{"compound": "SrIrZn3", "space_group": "P4/nmm", "method": "r2SCAN", "electric field gradient Vzz at Sr [×10²¹ V/m²]": 4.59, "asymmetry parameter of the electric field gradient at Sr": 0.00, "absolute value of the nuclear quadrupole coupling constant of strontium [MHz]": 33.9, "highest Sr NQR frequency [MHz]": 5.65}
{"compound": "β-(AlxGa1−x)2O3 (x = 0.375)/β-(AlxGa1−x)2O3 (x = 0.625) grown on β-Al0.25Ga1.75O3(001)", "method": "a dielectric-dependent hybrid+SOC", "conduction band offset Ec(β-Al1.25Ga0.75O3) − Ec(β-Al0.75Ga1.25O3) [eV]": 0.464, "computed bandgap of β-Al0.75Ga1.25O3 [eV]": 5.806, "computed bandgap of β-Al1.25Ga0.75O3 [eV]": 6.407}
{"compound": "Sc5NbZn4", "space_group": "P4/mmm", "method": "r2SCAN", "Re(ε) at 633 nm": 1.5, "absorptive part ε2 of the complex permittivity for 633 nm light": 16}
{"compound": "Y4GaPS2", "space_group": "P2/m", "method": "rev-vdW-DF2", "remark": "doubtful: it includes the strain energy of another functional's geometry", "ΔHf [eV/atom]": -1.70}
{"compound": "ordered Mg0.25Cd0.75Te", "space_group": "P-43m", "system": "(100) surface", "method": "r²SCAN+rVV10", "surface energy per unit area [J/m^2]": 0.45}
{"compound": "RbNbSe2", "space_group": "P6_3/mmc", "method": "r²SCAN+rVV10", "cell volume per atom [A^3/atom]": 23.7}
{"compound": "Ca2Rh3Sb", "space_group": "R-3m", "method": "r2SCAN", "reflectivity (450 nm) [%]": 52, "reflectivity (550 nm) [%]": 60, "reflectivity (633 nm) [%]": 65, "reflectivity (650 nm) [%]": 66}
{"compound": "Sn3F8", "space_group": "P2_1/c", "system": "F vacancy (V(F)), site 4e at 0.27 0.69 0.46", "method": "r²SCAN+rVV10 with HSE06 band edges", "remark": "further charges may be stable", "zero-phonon line energy E_ZPL for capture of an electron by the defect with charge +1 [eV]": 2.44, "reorganisation energy λ for electron capture by a centre of charge +1 [eV]": 1.87, "average vibrational quantum for electron capture by a centre of charge +1 [meV]": 36, "Huang–Rhys factor S (lower bound, electron capture, q = +1)": 52.1, "classical CC-diagram barrier to nonradiative electron trapping by a defect of charge +1 [eV]": 0.04}
{"compound": "ordered Mg0.5Zn0.5Se", "space_group": "Pmn2_1", "system": "substitutional F on the Se site (F(Se)), site 2a at 0 0.1 0.62", "method": "r²SCAN+rVV10 with HSE06 band edges", "N_unpaired (q = +1)": 0.00, "N_unpaired (q = 0)": 1, "N_unpaired (q = -1)": 0.00}
{"compound": "InGaZnO4", "space_group": "P2/m", "system": "Li on Zn's site next to N on O's site, an ordered alloy", "method": "HSE06", "remark": "Li_Zn–N_O(+4) has rearranged away from the named sites; Li_Zn–N_O(+4) may not be converged; N_O(+4) may not be converged", "association energy (positive = bound) for (Li(Zn)–N(O))^{4+} formed from Li(Zn)^{0} + N(O)^{4+} [eV]": 1.00}
{"compound": "Pb2MgSnTe4", "space_group": "P4mm", "method": "PET-OMat-S (machine-learned potential)", "lowest optical phonon frequency at Γ (imaginary shown as negative) [cm-1]": -57.87}
{"compound": "Rb3Mg3CH3Br8", "space_group": "Ama2", "method": "derived from HSE06, and from the study of self-trapping (r²SCAN+rVV10, with the carrier's self-interaction removed), with any spin-orbit correction", "computed band gap (including any spin-orbit correction) minus the self-trapped hole level depth [eV]": 1.64}
{"compound": "Hf2ZnGa3", "space_group": "Cmmm", "method": "r2SCAN", "DOS at EF with SOC [per eV per atom]": 0.36}
{"compound": "SiO2(100) [P4_12_12]/Li2CN2(101) interface", "method": "r²SCAN+rVV10", "shortest film–substrate distance [Å]": 1.72}
{"compound": "La2ZnIn3", "space_group": "Fmmm", "method": "r2SCAN", "shortest Zn–In bond length [Å]": 2.71, "shortest La–In bond length [Å]": 3.41}
{"compound": "Zr4W2Al3C3", "space_group": "C2/c", "method": "r2SCAN", "n(C 2p) per atom summed over filled states": 3.2, "occupied C 2p band center relative to the Fermi level [eV]": -4.38}
{"compound": "AgHgAsF6", "space_group": "P312", "method": "HSE06", "computed E_gap [eV]": 2.30}
{"compound": "Pt5Sn", "space_group": "C2/m", "method": "r2SCAN", "bare conduction-electron plasma energy Ep [eV]": 4.27, "smallest principal Drude plasma energy ħω_p [eV]": 4.12, "lowest plasmon energy [eV]": 23.26, "plasmonic figure of merit −ε′/ε″ at 633 nm": 0.43, "solar absorptance of an opaque sample [%]": 33, "luminous transmittance of a 10 nm thick film [%]": 20}
{"compound": "BaMgZnO3", "space_group": "Cmcm", "method": "r2SCAN", "average Bader charge of Ba [e]": 1.52, "average Bader charge of Mg [e]": 1.73, "average Bader charge of Zn [e]": 1.26, "average Bader charge of O [e]": -1.50}
{"compound": "MgMn2Cl6", "space_group": "C2/m", "system": "ultrathin sheet, 2 layers", "method": "HSE06", "remark": "not the ground state", "computed E_gap [eV]": 4.75}
{"compound": "stannite Cu2HgSnS4", "system": "substitutional Li on the Hg site (Li(Hg)), in the growth that favours it most", "method": "r²SCAN with HSE06 band edges", "formation energy with the Fermi level at midgap [eV]": 0.29}
{"compound": "Mn2H2I7", "space_group": "P1", "method": "r²SCAN+U+rVV10", "transport spin polarization Pt [%]": 100}
{"compound": "C22H24N4NiO8", "space_group": "P-1", "method": "r²SCAN+rVV10 shifted to the HSE06 gap", "refractive index at 589 nm in a direction 9° from the a axis": 1.60, "n (λ = 589 nm, E at 25° to c)": 1.87, "index of refraction at 25° to the b-axis for a wavelength of 589 nm": 1.99}
{"compound": "PdAg6Au12", "space_group": "R-3", "method": "r2SCAN", "product of resistivity and electron mean free path along the least favourable axis [×10⁻¹⁶ Ω m²]": 11.6}
{"compound": "In4GaPAs4", "space_group": "R3m", "system": "+3% biaxial strain in the (0001) plane", "method": "PBEsol", "lowest optical phonon frequency at Γ (imaginary shown as negative) [cm-1]": 33.19}
{"compound": "Rh", "space_group": "Cmcm", "method": "r2SCAN", "bare conduction-electron plasma energy Ep [eV]": 5.36, "smallest principal Drude plasma energy ħω_p [eV]": 4.37, "lowest plasmon energy [eV]": 9.30, "plasmonic figure of merit −ε′/ε″ at 633 nm": 0.79, "solar absorptance of an opaque sample [%]": 20, "luminous transmittance of a 10 nm thick film [%]": 9, "experiment": "Rh (Fm-3m): plasma energy 5.19 eV (from infrared Drude fit, optical)"}
{"compound": "AgBi4S7", "space_group": "Cm", "method": "r²SCAN+rVV10", "cell volume per atom [A^3/atom]": 24.5}
{"compound": "YCu2P2", "space_group": "P-3m1", "system": "(10-13) surface", "method": "r2SCAN", "surface energy per unit area [J/m^2]": 0.89}
{"compound": "α-HfW2O8", "method": "r2SCAN", "K/G": 2.98, "longitudinal wave velocity [km s⁻¹]": 5.06, "S-wave velocity VS [km s⁻¹]": 2.43, "average sound speed v_avg [km s⁻¹]": 2.74, "ΘD [K]": 314, "amorphous limit of the lattice thermal conductivity [W m-1 K-1]": 0.82}
{"compound": "Pd3Co2", "space_group": "Cmmm", "system": "spins 120° spiral", "method": "HSE06", "computed E_gap [eV]": 0.00}
{"compound": "MnTe", "space_group": "P2_1/m", "method": "r²SCAN+rVV10", "mh* along b [m₀]": 0.23, "hole effective mass mh* at 5° from [001] [m₀]": 3.0, "valence-band hole effective mass at an angle of 5° to the reciprocal axis a* [m₀]": 12, "experiment": "MnTe (hexagonal, P63/mmc): hole mass 0.25 m_e (in the basal plane, 80 K, p-type, low resistivity, infrared reflectance)"}
{"compound": "TiPd7", "space_group": "I4/mmm", "system": "-1.2% biaxial strain in the (100) plane", "method": "r2SCAN", "lowest optical phonon frequency at Γ (imaginary shown as negative) [cm-1]": 102.7}